DFT results

Electrons in KCuZrSe3 [Cmcm] was studied in HSE06+SOC, where its Seebeck coefficient α for a doping density of 1e+18/cm³ at 600 K equals -675 μV/K, its Seebeck coefficient α for a doping density of 1e+19/cm³ at 600 K equals -477 μV/K, its Seebeck coefficient α for a doping density of 1e+20/cm³ at 600 K equals -280 μV/K and its Seebeck coefficient α for a doping density of 1e+21/cm³ at 600 K equals -87 μV/K.
Ca3FeO [Pm-3m] was studied in PET-OMat-S (machine-learned potential), where its longitudinal wave velocity of the polycrystalline aggregate equals 5.232 km/s, its transverse elastic wave velocity in the polycrystal equals 3.100 km/s and its elastic Debye temperature θD equals 358.7 K.
Within r2SCAN, Pa2NiC2 [I4/mmm] is found to have a free-carrier plasma energy without interband screening of 3.30 eV, a lowest of the three principal unscreened plasma energies of 2.08 eV, a lowest plasmon energy of 16.84 eV, a solar energy absorption of an opaque layer of 51 %, a visible light transmittance of a 10 nm film of 22 % and a hyperbolic bandwidth of 0.00 eV.
Within EAM (force field), CuAl6 [I4/mmm] (-0.75% biaxial strain in the (001) plane) is found to have a strain energy of 0.650 meV atom⁻¹ and an average in-plane stress (tensile positive) of -0.926 GPa.
Within MACE-MPA-0 (machine-learned potential), Sc2In2GaN5 [R-3m] is found to have an elastic stiffness constant C44 of 78.63 GPa, a ν (Hill average) of 0.281, a longitudinal wave velocity of the polycrystalline aggregate of 6.803 km/s, a transverse elastic wave velocity in the polycrystal of 3.755 km/s and an elastic Debye temperature θD of 548.5 K.
Within r2SCAN, Na3TmSi2O7 [P63] is found to have an energy spacing of the two uppermost valence bands of 0.00 eV.
La4O [Pm-3m] was studied in SevenNet-l3i5 (machine-learned potential), where its formation energy from the elements equals -1.10 eV per atom.
Na2Tl3InI6 [C2/m] was studied in r²SCAN+rVV10, where its electric field gradient Vzz at Na equals -0.147 ×10²¹ V/m², its electric field gradient asymmetry η at the sodium nucleus equals 0.59, its unsigned quadrupole coupling constant (QCC) of Na equals 0.369 MHz, its maximum sodium nuclear quadrupole resonance (NQR) frequency equals 0.195 MHz, its electric field gradient Vzz at In equals 1.78 ×10²¹ V/m² and its electric field gradient asymmetry η at the indium nucleus equals 0.31.
Within r²SCAN+rVV10, Rb2MnSiTe4 [I-42m] is found to have an unsigned quadrupole coupling constant (QCC) of Mn of 18.3 MHz, a maximum manganese nuclear quadrupole resonance (NQR) frequency of 5.48 MHz, an electric field gradient Vzz at Si of -0.145 ×10²¹ V/m², an electric field gradient asymmetry η at the silicon nucleus of 0.00, an electric field gradient Vzz at Te of 46.8 ×10²¹ V/m² and an electric field gradient asymmetry η at the tellurium nucleus of 0.34.
Within r²SCAN+U, Cs2V2O5 [C2/m] is found to have a theoretical lowest direct bandgap of 1.75 eV.
Within r2SCAN, Y2Pt3AgAl4 [P-4m2] is found to have an electric field gradient Vzz at Y of 5.05 ×10²¹ V/m², an electric field gradient asymmetry η at the yttrium nucleus of 0.15, an electric field gradient Vzz at Ag of 3.80 ×10²¹ V/m² and an electric field gradient asymmetry η at the silver nucleus of 0.00.
Within r2SCAN, K2Zn3SiAs4 [Ibam] is found to have a shear modulus of 17 GPa and a Young's modulus of 43 GPa.
YCuAl2 [R-3m] was studied in r2SCAN, where its average volume per atom equals 17.9 Å3/atom.
Within r2SCAN, Cu2GaAl2 [Pmmn] is found to have a DOS at the Fermi level of 0.17 per eV per atom.
Hg2TcF5 [C2/m] was studied in r²SCAN+rVV10, where its N(EF) with SOC equals 0.11 per eV per atom.
Within r²SCAN+rVV10, TiMoTe3F [P3m1] is found to have an average Bader charge of Ti of 1.50 e, an average Bader charge of Mo of 0.65 e, an average Bader charge of Te of -0.43 e and an average Bader charge of F of -0.86 e.
Within HSE03+SOC, Ta4CoSi [I422] (+1.6% uniaxial deformation along [110], cell otherwise fixed) is found to have a DOS near EF (about ±0.2 eV) of 0.744 states/eV per atom, a strain energy of 4.909 meV atom⁻¹ and a uniaxial tensile stress (negative in compression) of 6.149 GPa.
Li2VO2(PO4) [Pna21] was studied in r2SCAN, where its hull distance equals 4 meV atom⁻¹, its cohesive energy of the solid equals 5.35 eV per atom and its density equals 3.14 g cm⁻³.
Within r²SCAN+rVV10, non-crystalline Ta0.92Nb0.08O2.5 (remark: a learned potential made the glass; this method failed its lab check; its conductivities tend to be low) is found to have a κAF at 300 K of 0.651 W/m-K and a thermal diffusivity coefficient at 300 K of 0.306 mm²/s.
Within r²SCAN+U+rVV10, CsV2I8 [P-1] is found to have a magnetisation μ0M of 0.075 T and a spin polarization of the density of states at the Fermi level of 100 %.
Within HSE06+SOC, electrons in Sr2CaP2 [Cmc2_1] is found to have a Seebeck coefficient α for a doping density of 1e+18/cm³ at 600 K of -499 μV/K, a Seebeck coefficient α for a doping density of 1e+19/cm³ at 600 K of -304 μV/K, a Seebeck coefficient α for a doping density of 1e+20/cm³ at 600 K of -136 μV/K and a Seebeck coefficient α for a doping density of 1e+21/cm³ at 600 K of -79 μV/K.
YPd4CuAl2 [R-3m] was studied in r2SCAN, where its plasma frequency equals 5.43 eV, its rms Fermi velocity ⟨v_F²⟩^(1/2) equals 6.06 ×10⁵ m/s, its ρ·λ equals 10.9 ×10⁻¹⁶ Ω m², its plasma frequency along the direction where it is lowest equals 4.38 eV, its maximum Drude plasma frequency equals 5.89 eV and its ρλ product along the best axis equals 9.77 ×10⁻¹⁶ Ω m².
Within PBEsol, RuCoPbO6 [P312] is found to have a min. optical phonon freq. at Γ (imag. as negative) of 69.74 cm⁻¹.
Bi2TeS2 [R3m] (start: r²SCAN) was studied in GW (G0W0 from r²SCAN), where its theoretical bandgap equals 1.17 eV.